Cu₂ZnSnSe₄ (CZTSe) [I-42m], Ga on the Cu site, 1/10 substitution; HSE (remark: doubtful); substitution energy: 1.2 eV
Sr₂MgMoO₆ (strontium magnesium molybdate) [P2₁/c], at T = 600 K; r²SCAN; median free path (heat carriers): 1.1 nm; median speed (heat carriers): 2.5 km/s; median lifetime (heat carriers): 0.71 ps
w-aluminum nitride, Mg on the Al site paired with a vacancy on the Al sublattice; HSE (remark: Mg_Al–v_Al(-4) may not be converged; Mg_Al–v_Al can rearrange into a lower defect); net spin moment (charge -4): 0 μB
HfCoF₆ [C2/m]; r2SCAN+U+rVV10; electrons per atom (filled shells, Co 3d): 7.1; band centre from the valence band top (filled shells, Co 3d): -2.05 eV; electrons per atom (filled shells, Hf 5d): 1.4; band centre from the valence band top (filled shells, Hf 5d): -4.79 eV; electrons per atom (filled shells, F 2p): 5.6; band centre from the valence band top (filled shells, F 2p): -3.76 eV
AlAu₅Sr₂ [I4mm]; r²SCAN (remark: elastically unstable); density: 9.88 g/cm³
PdPt2Au [R-3m]; r²SCAN (remark: metallic, and in good metals electrons carry most of the heat); bulk over shear modulus: 4.09; longitudinal sound speed: 3.97 km/s; transverse sound speed: 1.70 km/s; mean sound speed: 1.93 km/s; Debye temperature: 229 K; minimum lattice thermal conductivity: 0.65 W/(m K)
Sr8Ga2Ge [C2/m]; r²SCAN; magnetic moment: 0.2 μB per atom
Cr4AlSiC2 [P-6m2]; r²SCAN; plasma frequency: 2.25 eV; rms Fermi velocity: 2.25 ×10⁵ m/s; resistivity times mean free path: 24.1 ×10⁻¹⁶ Ω m²; lowest plasma frequency: 1.08 eV; highest plasma frequency: 2.65 eV; resistivity times mean free path along best axis: 17.9 ×10⁻¹⁶ Ω m²
BaIrAgGa2 [P4/mmm]; r²SCAN; colour CIELAB (L*): 69; colour CIELAB (a*): 1; colour CIELAB (b*): -4; colour CIELAB (C*): 4
NbVW [P4/nmm]; r²SCAN; computed band gap: 0.0 eV
InAgTh [P6₃/mmc], one silver and one indium atom with their lattice sites swapped, charge: 0; r²SCAN; energy to exchange two nearby atoms: 0.11 eV
hexagonal monocalcium aluminate; r²SCAN; rms displacement along one axis at 0 K (Ca): 0.051 Å; rms displacement along one axis at 0 K (Al): 0.044 Å; rms displacement along one axis at 0 K (O): 0.059 Å